Computed values

* rhombohedral Li$_{5}$BiI$_{2}$ (R3m, #160): r²SCAN+rVV10 conventional cell volume (hexagonal axes) 658.6 Å³, number of atoms in the cell 24, volume per atom 27.44 Å³
* tetragonal TaNbC$_{2}$ (P4/mmm, #123): optB86b-vdW conventional cell volume 44.99 Å³, number of formula units Z 1
* monoclinic Hf$_{2}$TiPd$_{4}$P$_{4}$ (Pm, #6): PBEsol conventional cell volume 172.6 Å³, number of atoms in the cell 11
* InGa2As3 (Cmc21): PBEsol conventional cell volume 584.8 Å³, number of atoms in the cell 24
* monoclinic ordered W$_{0.6}$Mo$_{0.4}$Si$_{2}$ (C2/m, #12): PBEsol conventional cell volume (30 atoms) 400.3 Å³
* GaIn5N6 (P3m1): GFN1-xTB (tight binding) conventional cell volume (Z = 1) 198.6 Å³
* trigonal ZrWC (P3m1, #156): PBE conventional cell volume (3 atoms) 43.51 Å³
* AlB5Sb6 (Amm2): vdW-DF (remark: doubtful: it relaxed to a cell whose proportions differ from the given one's by over 8%) conventional cell volume (24 atoms) 658.4 Å³, volume per atom 27.43 Å³
* GaAlO3 (R32): MACE-MPA-0+D3(BJ) (machine-learned potential) conventional cell volume (hexagonal axes, 30 atoms) 275.2 Å³
* triclinic Ag$_{4}$Al$_{3}$GaTe$_{8}$ (P1, #1): PBEsol conventional cell volume 462.5 Å³, number of formula units Z 1
* orthorhombic CaPd$_{2}$PH (Cmcm, #63): r²SCAN+rVV10 conventional cell volume (20 atoms) 291.0 Å³, volume per atom 14.55 Å³
* tetragonal Zn$_{2}$InPN$_{4}$ (I$\bar{4}$, #82): PBEsol conventional cell volume 183.8 Å³, number of atoms in the cell 16, volume per atom 11.49 Å³